Computed values

| Crystal | Symmetry | Method | Remark | Result |
|---|---|---|---|---|
| magnesium mercury telluride MgHgTe₂ | No. 156 | hybrid DFT (HSE06) | - | conventional cell volume (4 atoms) 138.3 Å³ |
| hafnium tantalum beryllium boride HfTaBe₂B₂ | No. 194 | DFT (r2SCAN) | - | volume of the conventional unit cell 126.0 Å³; number of atoms in the cell 12; volume per atom 10.50 Å³ |
| zirconium zinc oxide Zr₂ZnO | No. 63 | DFT (r2SCAN) | - | volume of the conventional unit cell 246.5 Å³; number of atoms in the cell 16; volume per atom 15.41 Å³ |
| magnesium zinc phosphide MgZn₂P₂ | No. 12 | SOGGA | - | cell volume (10 atoms) 167.6 Å³ |
| As1 In4 P2 Sb1 | No. 160 | MACE-MPA-0 (machine-learned potential) | - | conventional cell volume (hexagonal axes, 24 atoms) 709.9 Å³; volume per atom 29.58 Å³ |
| Zr-Al-Sn compound Zr₅AlSn₃ | No. 193 | DFT-PBEsol | - | unit cell volume (Z = 2) 374.7 Å³ |
| As2 Ga3 In2 P3 | No. 160 | hybrid DFT (HSE06) | - | volume of the conventional unit cell (hexagonal axes, 30 atoms) 705.3 Å³ |
| cubic magnesium hexafluorozirconate | - | DFT (r2SCAN) | - | conventional cell volume 505.3 Å³; number of formula units Z 4; volume per atom 15.79 Å³ |
| Se1 Te1 V1 | No. 164 | PBE+D3(BJ) | - | unit-cell volume 130.1 Å³; number of formula units Z 2 |
| As2 Bi1 P1 S6 | No. 6 | PET-MAD-S 1.6+D3(BJ) (machine-learned potential) | - | cell volume V (20 atoms) 448.7 Å³; volume per atom 22.44 Å³ |
| zirconium titanium germanide Zr₂TiGe₂ | No. 127 | DFT (r2SCAN) | - | unit cell volume (10 atoms) 185.4 Å³; volume per atom 18.54 Å³ |
| Cd2 Hg6 S7 Se1 | No. 8 | PBEsol+D3(BJ) | - | volume of the conventional unit cell 806.5 Å³; number of atoms in the cell 32 |
| cubic Ag2O | Pn-3m | DFT-PBEsol | - | cell volume (6 atoms) 104.1 Å³ |
| Hf5Pt4Bi | Pmmn | r²SCAN+rVV10 | - | cell volume 404.4 Å³; number of atoms in the cell 20 |
| yttrium niobium carbide YNb₃C₃ | No. 162 | DFT (r2SCAN) | - | unit cell volume 578.8 Å³; number of formula units Z 6 |
| IrRhNiAl3 | P4mm | DFT-PBE | - | cell volume (Z = 1) 78.94 Å³; volume per atom 13.16 Å³ |
| yttrium palladium silicide Y₂Pd₃Si₂ | No. 55 | DFT (r2SCAN) | - | unit-cell volume 250.9 Å³; number of atoms in the cell 14 |
| ZrRhGa | P-62m | hybrid DFT (HSE06) | - | unit cell volume (Z = 3) 150.6 Å³ |
| β-Bi₂Pd | - | r²SCAN-L | - | volume of the unit cell 153.2 Å³; number of formula units Z 2; volume per atom 25.53 Å³ |
| magnesium ruthenium tungsten oxide Mg₁₁RuW₁₂O₄₈ | No. 3 | r²SCANh | - | conventional cell volume (Z = 1) 792.7 Å³ |
| Ru-Ag compound Ru₃Ag | No. 123 | DFT-PBEsol | - | unit cell volume 56.71 Å³; number of formula units Z 1 |
| NaCl-type aluminum arsenide | - | DFT-PBEsol | - | volume of the conventional unit cell (Z = 4) 144.9 Å³; volume per atom 18.11 Å³ |
| lanthanum arsenate | No. 141 | PET-OMAD-S+D3(BJ) (machine-learned potential) | - | cell volume V 361.0 Å³; number of formula units Z 4 |
| magnesium cadmium mercury selenide Mg₅CdHg₂Se₈ | No. 8 | hybrid DFT (HSE06) | - | unit cell volume 878.4 Å³; number of formula units Z 2 |
| Sr2ZrPbO6 | C2/m | DFT-PBEsol | - | cell volume (20 atoms) 283.2 Å³ |
| Ca-Mg-La compound CaMg₂La | No. 225 | DFT-PBEsol | - | unit cell volume (Z = 4) 480.9 Å³ |
| Sc-Ni-Ga compound Sc₅NiGa₄ | No. 123 | DFT (r2SCAN) | - | volume of the conventional unit cell 180.2 Å³; number of atoms in the cell 10 |
| Br1 Cl2 Cs3 | No. 71 | DFT-PBE | - | unit cell volume (Z = 2) 556.3 Å³; volume per atom 46.36 Å³ |
| Pt-Cu-Al compound PtCuAl₂ | No. 10 | EAM (force field) | doubtful: it relaxed to a cell whose proportions differ from the given one's by over 8% | conventional cell volume (Z = 1) 57.32 Å³ |
| nickel oxide Ni₉O₁₀ | No. 12 | r²SCAN+U | - | cell volume 357.2 Å³; number of atoms in the cell 38 |
| Y8O3N | C222 | DFT (r2SCAN) | - | unit cell volume 487.6 Å³; number of formula units Z 2 |
| sodium hafnium platinum antimonide Na₂HfPtSb₂ | No. 115 | r²SCAN+rVV10 | - | unit cell volume 143.9 Å³; number of atoms in the cell 6; volume per atom 23.99 Å³ |